First-principles data

Within LDA, D022 Al3Ti [I4/mmm] (+1.5% (001) biaxial strain) is found to have a min. optical phonon freq. at Γ (imag. as negative) of 200.2 cm^-1.

Within PBEsol, LaNbS4 [C2/c] is found to have a min. optical phonon freq. at Γ (imag. as negative) of 65.93 cm^-1.

Within PBEsol, Ga2Ru2Th [I4/mmm] is found to have a min. optical phonon freq. at Γ (imag. as negative) of 63.54 cm^-1.

In2GaN3 [Immm] was studied in PET-OMat-S+D3(BJ) (machine-learned potential), where its min. optical phonon freq. at Γ (imag. as negative) equals -144.4 cm^-1.

2H-Si (under uniaxial strain of +1.6% in the [11-20] direction) was studied in PBEsol, where its min. optical phonon freq. at Γ (imag. as negative) equals 93.91 cm^-1.

NiCo2PtB4 [Pm] was studied in MACE-MPA-0 (machine-learned potential), where its min. optical phonon freq. at Γ (imag. as negative) equals 97.76 cm^-1.

Within PBE, cubic SrF2 is found to have a min. optical phonon freq. at Γ (imag. as negative) of 208.6 cm^-1.

Within PBE+D3, antifluorite Li2S [Fm-3m] is found to have a min. optical phonon freq. at Γ (imag. as negative) of 352.2 cm^-1.